r²SCAN run on (114)-oriented CrFe₂Co₄Pt₉ surface (P4/mmm) (remark: on (114), with the saddle 0.09 eV below the gas) finished: r2SCAN activation energy for H₂O dissociation from the gas phase = 0.00 eV
r²SCAN run on (102̄)-oriented Ta₆W₃Ru surface (P2₁/m) (remark: on (10−2), with the saddle 0.54 eV below the gas) finished: r2SCAN activation energy for H₂O dissociation from the gas phase = 0.00 eV